compound  symmetry  method  computed band gap [eV]
monoclinic CdAlSiAs3  Cm  r2SCAN+rVV10  0.31
rhombohedral ZnIrF6  R-3  HSE06  2.10